Compound	Symmetry	Case	Functional	Remark	Result	observed
RbTlSe3	Cmc21	-	r²SCAN+rVV10	-	electrons per atom (filled shells, Rb 4p) 6.0; band centre from the valence band top (filled shells, Rb 4p) -10.99 eV; electrons per atom (filled shells, Tl 6s) 1.9; band centre from the valence band top (filled shells, Tl 6s) -4.60 eV; electrons per atom (filled shells, Tl 6p) 1.0; electrons per atom (filled shells, Se 4p) 4.4	-
Ca4In2N	I41/amd	n-type conduction	r²SCAN+SOC	The undoped crystal's own electrons and holes change the coefficient by 10 μV/K or more up to 10²¹ per cm³ at 300 K, up to 10²¹ at 600 K and up to 10²¹ at 900 K, and the second set's often at heavier doping and lower temperature too. Those values, of which some even have their sign reversed, hang on the overlap, and on giving electrons and holes the same relaxation time. r2SCAN can close a real gap. HSE06 gives these bands no gap	Seebeck coefficient at 600 K (doping 1e+18 per cm³) 22 μV/K; Seebeck coefficient at 600 K (doping 1e+19 per cm³) 22 μV/K; Seebeck coefficient at 600 K (doping 1e+20 per cm³) 22 μV/K; Seebeck coefficient at 600 K (doping 1e+21 per cm³) 21 μV/K	-
K3GaF6	I4/m	with the lattice vectors of K3AlF6	HSE06+BSE	-	binding energy of the lowest direct exciton 2.074 eV; energy of the lowest bright exciton 6.952 eV; refractive index at 589 nm with excitons 1.477	-
Tl2AlPu3O12	C2/m	-	r2SCAN meta-GGA	-	energy above hull 150 meV/atom; cohesive energy 5.18 eV/atom; density 7.58 g/cm³; formation energy with spin-orbit coupling -2.387 eV/atom	-
CdC2O2N2H6I2	P-1	-	r²SCAN and r²SCAN+rVV10	-	highest polar longitudinal frequency 3583 cm-1	-
Y2Pt2O7	Fd-3m	-	HSE06 hybrid DFT	-	calculated least direct gap 3.61 eV; calculated band gap with spin-orbit coupling 3.08 eV; calculated least direct gap with spin-orbit coupling 3.31 eV	-
Na2MgSiSe4	I-42m	with the lattice vectors of Na2CdSiSe4	r2SCAN meta-GGA	-	lowest optical phonon at the zone centre (negative if imaginary) 57.87 cm⁻¹; mean electronic relative permittivity 4.892; long-wavelength refractive index (mean over directions) 2.212; birefringence (extraordinary less ordinary index) 0.143	-
K2GeF6	P-3m1	Sr_K center, growth conditions most conducive to defect formation	r²SCAN with HSE06 band edges	-	formation energy with Fermi level at valence band top (charge +1) -5.08 eV; formation energy with Fermi level at valence band top (charge -1) 9.00 eV	-
Mn2(PO4)Cl	Pna21	-	r²SCAN+U shifted to the HSE06 gap	-	onset of direct absorption at 1 per μm 5.77 eV; calculated onset above band gap 0.62 eV; onset of direct absorption at 10 per μm 6.26 eV; direct absorption at 589 nm 0.00 per μm; efficiency of an ideal solar cell 0.5 μm thick by direct absorption 0.0 %	-
Mn2SiO4	Pnma	-	PBEsol, Reuss's bound at 300 K, on the crystal relaxed again in that	-	bulk modulus 118 GPa	bulk modulus 131 GPa (olivine)
metacinnabar (HgS)	-	-	HSE06 hybrid DFT	-	formation energy -0.25 eV/atom	formation enthalpy -53.6 kJ/mol, or -0.278 eV/atom (metacinnabar, 298.15 K)
ZrFe4As2	P42/mnm	-	PBEsol+DMFT at 600 K with a fixed double counting, paramagnetic	-	paramagnet's gap by DMFT 0.0 eV; mass enhancement by DMFT 2.80; electronic heat capacity coefficient γ by DMFT, per formula unit 111.8 mJ/(mol K²); largest instantaneous local moment along one axis by DMFT 2.12 μB; paramagnet's largest lasting local moment along one axis by DMFT 1.30 μB	-